Calculated properties

r2SCAN meta-GGA run on YbAgSb (space group F-43m) finished: unit cell volume = 307.6 Å³, number of formula units Z = 4, volume per atom = 25.64 Å³
r2SCAN meta-GGA run on intermetallic ScTi2Pt3 (space group No. 10) finished: unit cell volume = 193.7 Å³, number of formula units Z = 2, volume per atom = 16.14 Å³
PET-OMat-S (machine-learned potential) run on intermetallic TiPtNiGa (space group No. 216) finished: unit cell volume (16 atoms) = 227.9 Å³
HSE06 hybrid DFT run on intermetallic Ti3Cd (space group No. 194) finished: unit cell volume = 141.9 Å³, number of atoms in the cell = 8, volume per atom = 17.74 Å³
r2SCAN meta-GGA run on Cu2PS4 (space group No. 121) finished: unit cell volume = 271.5 Å³, number of atoms in the cell = 14
r2SCAN meta-GGA run on intermetallic SrMg2Pd (space group No. 63) finished: unit cell volume (16 atoms) = 405.9 Å³, volume per atom = 25.37 Å³
r2SCAN meta-GGA run on hafnium niobium hydride Hf2Nb3H (space group No. 119) finished: unit cell volume = 202.8 Å³, number of formula units Z = 2
r2SCAN+U run on copper cobalt manganese fluoride CuCoMnF6 (space group No. 4) finished: unit cell volume = 211.7 Å³, number of atoms in the cell = 18, volume per atom = 11.76 Å³
r2SCAN meta-GGA run on In2H2O2SeS (space group Pm) finished: unit cell volume = 132.1 Å³, number of formula units Z = 1, volume per atom = 16.51 Å³
r2SCAN meta-GGA run on TlBa2RhNb2O9 (space group No. 164) finished: unit cell volume = 199.7 Å³, number of formula units Z = 1
Stillinger-Weber (force field) run on mercury zinc telluride Hg3Zn5Te8 (space group No. 156) finished: unit cell volume = 483.9 Å³, number of formula units Z = 1, volume per atom = 30.25 Å³
DFT-LDA run on Sc3Y2N5 (space group C2/m) finished: unit cell volume (20 atoms) = 242.6 Å³
r2SCAN meta-GGA run on B2 LaMg (space group Pm-3m) finished: unit cell volume = 62.92 Å³, number of atoms in the cell = 2
PET-OMat-S (machine-learned potential) run on manganese palladium telluride MnPdTe4 (space group No. 10) finished: unit cell volume = 153.7 Å³, number of formula units Z = 1
r2SCAN+rVV10 run on C20H28AuS6 (space group P-1) finished: unit cell volume (Z = 1) = 547.8 Å³
r2SCAN meta-GGA run on BeScAlTiO6 (space group No. 19) finished: unit cell volume (40 atoms) = 386.8 Å³, volume per atom = 9.670 Å³